Calculated properties

HfTeH2 (space group R3m, No. 160) by r2SCAN -> volume of the unit cell (hexagonal axes) 166.0 Å³, number of formula units Z 3
Ta2WNb2MoC3N3 (space group Cm, No. 8) by PET-OMat-S (machine-learned potential) -> volume of the unit cell 257.5 Å³, number of atoms in the cell 24, volume per atom 10.73 Å³
Na2TaNbO6 (space group P4/mmm, No. 123) by MACE-MPA-0+D3(BJ) (machine-learned potential) -> volume of the unit cell 125.7 Å³, number of atoms in the cell 10, volume per atom 12.57 Å³
BaSr3Sn2O8 (space group Cm, No. 8) by SevenNet-l3i5 (machine-learned potential) -> volume of the unit cell 444.0 Å³, number of atoms in the cell 28
chalcopyrite CuGaS2 (space group I-42d) by r2SCAN -> volume of the unit cell 297.5 Å³, number of formula units Z 4, volume per atom 18.59 Å³
K2PdTe2 (space group Immm) by r2SCAN+rVV10 -> volume of the unit cell (Z = 2) 319.0 Å³
Cs2Fe2As2O9 (space group P-1, No. 2) by PBE+U -> volume of the unit cell 295.8 Å³, number of atoms in the cell 15
Hf2N2Se (space group Immm, No. 71) by r2SCAN -> volume of the unit cell (Z = 2) 173.4 Å³
CsNiPu2Se4 (space group Cmcm, No. 63) by r2SCAN+rVV10 -> volume of the unit cell 888.6 Å³, number of atoms in the cell 32, volume per atom 27.77 Å³
La2ZnPdO6 (space group R-3, No. 148) by HSE06 -> volume of the unit cell (hexagonal axes, Z = 3) 369.0 Å³, volume per atom 12.30 Å³
Ti2CrCN2 (space group Immm, No. 71) by PBEsol -> volume of the unit cell (Z = 2) 109.7 Å³, volume per atom 9.145 Å³
AgCrSTe (space group Cm, No. 8) by LDA -> volume of the unit cell 159.6 Å³, number of atoms in the cell 8, volume per atom 19.95 Å³
MgPd2 (space group I4/mmm) by r2SCAN -> volume of the unit cell 91.74 Å³, number of atoms in the cell 6
9R-barium germanate by rigid-ion Morse (force field) -> volume of the unit cell (hexagonal axes) 592.6 Å³, number of formula units Z 9
TiFeNiAl (space group F-43m, No. 216) by LDA -> volume of the unit cell 188.4 Å³, number of atoms in the cell 16, volume per atom 11.78 Å³
LiHo(CN2)2 (space group Pbcn, No. 60) by r2SCAN+rVV10 -> volume of the unit cell 402.9 Å³, number of formula units Z 4
Ga5AlP6 (space group Cm, No. 8) by PBE -> volume of the unit cell 504.5 Å³, number of formula units Z 2, volume per atom 21.02 Å³
Sm6NpO12 (space group R-3, No. 148) by r2SCAN -> volume of the unit cell (hexagonal axes) 856.7 Å³, number of atoms in the cell 57, volume per atom 15.03 Å³
GaLu3O6 (space group R3) by PBEsol -> volume of the unit cell (hexagonal axes, 30 atoms) 365.4 Å³
Pb2ZrHfO6 (space group Pmm2, No. 25) by SevenNet-l3i5 (machine-learned potential) -> volume of the unit cell 148.6 Å³, number of formula units Z 1
RhCu6Pt (space group P-6m2) by HSE06 -> volume of the unit cell 101.1 Å³, number of formula units Z 1
Sc2Ir5GeB2 (space group P4/mbm, No. 127) by r2SCAN -> volume of the unit cell 268.0 Å³, number of formula units Z 2
PaO2Cl (space group P21/c, No. 14) by r2SCAN -> volume of the unit cell 296.3 Å³, number of formula units Z 4
TlBa2SbO6 (space group Fm-3m, No. 225) by r2SCAN -> volume of the unit cell (Z = 4) 596.8 Å³
FrBiSe2 (space group R-3m, No. 166) by r2SCAN+rVV10 -> volume of the unit cell (hexagonal axes, Z = 3) 412.0 Å³
HgZnSSe (space group P3m1, No. 156) by PBE+D3(BJ) -> volume of the unit cell 98.69 Å³, number of atoms in the cell 4
Ca5GdF12 (space group R32, No. 155) by r2SCAN -> volume of the unit cell (hexagonal axes) 726.3 Å³, number of atoms in the cell 54
B3NO6 (space group P1) by r2SCAN -> volume of the unit cell 247.6 Å³, number of atoms in the cell 20, volume per atom 12.38 Å³
SiGe5C4 (space group Cm, No. 8) by PET-OMat-S (machine-learned potential) -> volume of the unit cell 270.5 Å³, number of formula units Z 2
CaHg2 (space group P6/mmm, No. 191) by LDA -> volume of the unit cell 70.02 Å³, number of atoms in the cell 3, volume per atom 23.34 Å³
SrCaBi6 (space group Amm2, No. 38) by MACE-MPA-0 (machine-learned potential) -> volume of the unit cell 1544 Å³, number of atoms in the cell 48
AuSn8Sb (space group C222, No. 21) by PBE -> volume of the unit cell (20 atoms) 575.5 Å³, volume per atom 28.78 Å³